First-principles data

| formula | symmetry | system | lab value | functional | remark | result |
|---|---|---|---|---|---|---|
| tetragonal V2LaLi2O6 | P4/mmm, tetragonal | - | - | r2SCAN meta-GGA | - | crystal density 4.98 g/cm³; energy relative to competing phases 98 meV atom⁻¹; cohesive energy 5.84 eV per atom; total density of states (TDOS) at EF 0.29 per eV per atom |
| tetragonal Mg4Ag3RbSb4 | I4mm, tetragonal | - | - | r2SCAN meta-GGA | - | crystal density 4.452 g/cm³; average nearest-neighbor distance 2.984 Å; cell length a 6.236 Å; unit-cell parameter c 19.05 Å; mean bond length at the Rb site for 9-fold coordination 4.042 Å; mean bond length at the Ag site for 9-fold coordination 3.118 Å |
| tetragonal PtLa2CaO | P4/mmm, tetragonal | - | - | r2SCAN meta-GGA | - | crystal density 7.660 g/cm³; average nearest-neighbor distance 2.584 Å; cell length a 5.056 Å; unit-cell parameter c 4.487 Å; ⟨d⟩ from the Pt site to its 12 NNs 3.445 Å |
| tetragonal NiSrF6 | P4_2/mcm, tetragonal | - | - | r2SCAN meta-GGA | - | crystal density 4.13 g/cm³; energy relative to competing phases 58 meV atom⁻¹; cohesive energy 4.15 eV per atom |
| tetragonal zirconium germanate | I4_1/amd, tetragonal | - | - | r2SCAN meta-GGA | - | crystal density 5.35 g/cm³; energy relative to competing phases 20 meV atom⁻¹; cohesive energy 6.27 eV per atom |
| orthorhombic BeAu2O4HF | Cmcm, orthorhombic | - | - | r²SCAN+rVV10 | - | crystal density 7.35 g/cm³; energy relative to competing phases 43 meV atom⁻¹; cohesive energy 4.07 eV per atom |
| monoclinic MoFeBiYO7 | Cc, monoclinic | - | - | r²SCAN+rVV10 | - | crystal density 6.79 g/cm³; energy relative to competing phases 83 meV atom⁻¹; cohesive energy 5.68 eV per atom |
| monoclinic WTa2N | C2/m, monoclinic | - | - | r2SCAN meta-GGA | - | crystal density 16.39 g/cm³; cohesive energy 7.61 eV per atom; total density of states (TDOS) at EF 0.546 per eV per atom |
| amorphous ZnAlInSiOx (Zn:Al:In:Si = 55:26:13:6) | - | - | - | r²SCAN+rVV10 | a learned potential made the glass | volumetric mass density 4.83 g/cm³ |
| MoIr2CuAl4 | P4mm | - | - | r2SCAN meta-GGA | - | crystal density 9.865 g/cm³; average nearest-neighbor distance 2.591 Å; cell length a 2.958 Å; unit-cell parameter c 12.54 Å; ⟨d⟩ from the Mo site to its 14 NNs 2.862 Å |
| amorphous Ti56Zr44 oxide | - | - | - | r²SCAN+rVV10 | a learned potential made the glass | mass per unit volume 4.766 g/cm³; Young modulus 145.169 GPa; mean coordination of the cations 6.275; average distance between bonded atoms 2.044 Å; per-atom formation energy -3.466 eV per atom |
| amorphous Zn-In-Ga-O (cation ratio Zn:In:Ga = 50:29:21) | - | - | - | r²SCAN+rVV10 | a learned potential made the glass | volumetric mass density 5.90 g/cm³ |
| PbMo6S8 | R-3 | - | density 6.18 g/cm³ (Chevrel) | r2SCAN meta-GGA | - | crystal density 5.99 g/cm³ |
| monoclinic Ti4CaSr3O12 | C2, monoclinic | - | - | r2SCAN meta-GGA | - | crystal density 4.85 g/cm³ |
| monoclinic SnCd32Se23S8 | Cm, monoclinic | ISPIN = 1 | - | HSEsol | - | crystal density 5.53 g/cm³ |
| Hf2N3 | Ia-3 | - | - | r2SCAN meta-GGA | - | crystal density 10.32 g/cm³; energy relative to competing phases 233 meV atom⁻¹; cohesive energy 6.94 eV per atom; total density of states (TDOS) at EF 0.51 per eV per atom |
| orthorhombic Cu3YO3 | Pccn, orthorhombic | - | - | r2SCAN meta-GGA | - | crystal density 5.74 g/cm³; energy relative to competing phases 43 meV atom⁻¹; cohesive energy 5.14 eV per atom |
| hexagonal V5CN4 | P-6m2, hexagonal | - | - | DFT (PBEsol) | - | crystal density 6.33 g/cm³; energy relative to competing phases 83 meV atom⁻¹; total density of states (TDOS) at EF 0.44 per eV per atom |
| 1T-tantalum(IV) sulfide | - | - | density 7.16 g/cm³ (1s, x-ray), a = 3.35, c = 5.86 Å (α, CdI2 type) | r²SCAN+D3(BJ) | - | crystal density 7.011 g/cm³; average nearest-neighbor distance 2.465 Å; cell length a 3.364 Å; unit-cell parameter c 5.923 Å; minimum Ta–neighbor distance d_min 2.465 Å |
| orthorhombic lanthanum titanium trioxide | Pnma, orthorhombic | - | - | r2SCAN meta-GGA | - | crystal density 6.27 g/cm³; energy relative to competing phases -18 meV atom⁻¹; cohesive energy 6.95 eV per atom; total density of states (TDOS) at EF 0.09 per eV per atom |
| hexagonal InZr3CsSb4 | P6/mmm, hexagonal | - | - | r²SCAN+rVV10 | - | crystal density 6.34 g/cm³; cohesive energy 4.10 eV per atom; total density of states (TDOS) at EF 0.263 per eV per atom |
| amorphous Ge–Te–Se (24 at.% Ge, 36 at.% Te and 40 at.% Se) | - | - | - | r²SCAN+rVV10 | a learned potential made the glass | mass per unit volume 4.749 g/cm³; Young modulus 15.617 GPa; mean coordination number 2.513; average distance between bonded atoms 2.512 Å; per-atom formation energy -0.074 eV per atom |
| CaCu9Ga4 | I4/mcm | - | - | r2SCAN meta-GGA | - | crystal density 7.49 g/cm³; energy relative to competing phases -9 meV atom⁻¹; cohesive energy 3.66 eV per atom; total density of states (TDOS) at EF 0.40 per eV per atom |
| Ti6MoCu | I4/mmm | - | - | r2SCAN meta-GGA | - | crystal density 5.72 g/cm³ |